1. Ag3Al4La2Mg (P-4m2): r2SCAN mean atoms-in-molecules (AIM) basin volume for La 24.0 Å^3, mean atoms-in-molecules (AIM) basin volume for Mg 7.5 Å^3, mean atoms-in-molecules (AIM) basin volume for Ag 30.2 Å^3, mean atoms-in-molecules (AIM) basin volume for Al 18.3 Å^3
2. CsKO3Si (P-1): r2SCAN mean atoms-in-molecules (AIM) basin volume for Cs 34.1 Å^3, mean atoms-in-molecules (AIM) basin volume for K 19.9 Å^3, mean atoms-in-molecules (AIM) basin volume for Si 3.1 Å^3, mean atoms-in-molecules (AIM) basin volume for O 18.5 Å^3